Task: estimate the DFT-r2SCAN result for hexagonal Ba3Ni2 [P-6m2].
Answer: unit cell volume 192.7 Å³, number of formula units Z 1 and volume per atom 38.53 Å³

Task: estimate the DFT-r2SCAN result for tetragonal Hf2Pd3 [I4/mmm].
Answer: unit cell volume (10 atoms) 173.8 Å³

Task: estimate the DFT-HSE06 result for tetragonal AgAlGeS4 [I-4].
Answer: unit cell volume 322.2 Å³, number of atoms in the cell 14 and volume per atom 23.01 Å³

Q: What does rigid-ion Morse (force field) give for monoclinic Si2GeO6 [C2]?
A: The unit cell volume (18 atoms) is 247.2 Å³.

Q: What does DFT-r2SCAN give for monoclinic CdPu4O12 [C2/m]?
A: The unit cell volume (Z = 2) is 560.3 Å³ and the volume per atom is 16.48 Å³.

Q: What does DFT-r2SCAN give for tetragonal CsLaRh4Si4 [P4/mmm]?
A: The unit cell volume (Z = 1) is 210.9 Å³.

Q: What does PBEsol+D3(BJ) give for orthorhombic K3NbSe2Te2 [Fmm2]?
A: The unit cell volume (32 atoms) is 1019 Å³.

Q: What does r2SCAN+D3(BJ) give for rock-salt gallium monoarsenide?
A: The unit cell volume is 148.8 Å³, the number of formula units Z is 4 and the volume per atom is 18.60 Å³.

Task: estimate the r2SCAN+D3(BJ) result for C6H6BIO2 [P-1].
Answer: unit cell volume (Z = 2) 375.6 Å³

Task: estimate the PET-OMat-S (machine-learned potential) result for tetragonal PtAu [P4/nmm].
Answer: unit cell volume (4 atoms) 66.75 Å³

Task: estimate the SevenNet-0 (machine-learned potential) result for NbN [I41md].
Answer: unit cell volume (Z = 4) 88.61 Å³ and volume per atom 11.08 Å³

Task: estimate the DFT-PBEsol result for Na2PtS2 [Immm].
Answer: unit cell volume (Z = 2) 197.0 Å³

Q: What does DFT-r2SCAN give for rhombohedral YAlN2 [R-3m]?
A: The unit cell volume (hexagonal axes, Z = 3) is 136.9 Å³.

Task: estimate the HSE03 result for orthorhombic MoGeSi [Fdd2].
Answer: unit cell volume 338.2 Å³ and number of formula units Z 8

Task: estimate the DFT-r2SCAN result for trigonal CsTlTiF6 [P312].
Answer: unit cell volume 201.0 Å³ and number of atoms in the cell 9

Q: What does HSE06+D3(BJ) give for monoclinic Bi2S2Te [C2/m]?
A: The unit cell volume (10 atoms) is 271.8 Å³.

Task: estimate the DFT-r2SCAN result for tetragonal sodium zinc antimonide [P4/nmm].
Answer: unit cell volume 145.1 Å³ and number of formula units Z 2

Task: estimate the MACE-MPA-0+D3(BJ) (machine-learned potential) result for wurtzite cadmium monoxide.
Answer: unit cell volume (Z = 2) 66.55 Å³ and volume per atom 16.64 Å³

Q: What does DFT-r2SCAN give for rhombohedral AgVF6 [R-3]?
A: The unit cell volume (hexagonal axes) is 333.4 Å³ and the number of atoms in the cell is 24.

Q: What does DFT-r2SCAN give for trigonal Rb7Bi6ScHf2O18 [P-31m]?
A: The unit cell volume (Z = 1) is 706.2 Å³.

Task: estimate the DFT-HSE06 result for Ti2SiO6 [P-31m].
Answer: unit cell volume 81.82 Å³, number of formula units Z 1 and volume per atom 9.091 Å³

Task: estimate the DFT (LDA) result for tetragonal Ti2VBi [P4/mmm].
Answer: unit cell volume (4 atoms) 66.87 Å³

Q: What does WC give for monoclinic iron arsenide sulfide [P21/c]?
A: The unit cell volume is 170.1 Å³ and the number of formula units Z is 4.

Task: estimate the DFT-r2SCAN result for trigonal LiTl3Lu2Cd3Zn3Mn2S13 [P3m1].
Answer: unit cell volume (Z = 1) 621.5 Å³